trigonal Li6CuSi2 (space group P3m1, no. 156) by DFT-PBE => modulus of rigidity 33 GPa, tensile modulus 80 GPa
monoclinic K2AgCuF6 (space group P2_1/c, no. 14) by DFT-r2SCAN => density 4.15 g/cm^3, energy relative to the most stable decomposition products -23 meV atom⁻¹, cohesive energy per atom 3.62 eV/atom
monoclinic Fe5O5(OH)3 (space group Cm, no. 8) by DFT-r2SCAN => density 4.50 g/cm^3, energy relative to the most stable decomposition products 61 meV atom⁻¹, cohesive energy per atom 4.71 eV/atom, electronic density of states at the Fermi level N(E_F) 0.28 per eV per atom
tetragonal TlAlH4 (space group I-4m2, no. 119) by MACE-MPA-0 (machine-learned potential) => lowest zone-center optical phonon frequency (negative if imaginary) -285.9 cm-1
orthorhombic AgSO4 (silver(II) sulfate) (space group Ibam, no. 72) by DFT-HSE06 => maximum local moment m_max 0.51 μ_B, saturation magnetization 0.00 T, lowest energy among non-FM spin configurations, referenced to FM -58 meV per magnetic atom
orthorhombic ScZrNi (space group Fmmm, no. 69) by DFT-r2SCAN => cell volume per atom 18.4 Å^3/atom
tetragonal Ca2Er2Mg3 (space group I4/mmm, no. 139) by DFT-PBE => formation energy from the elements -0.06 eV/atom
2H-LiNbS2 (space group P63/mmc), -1% uniaxial strain along [0001] by DFT-HSE06 => computed VBM–CBM gap 1.14 eV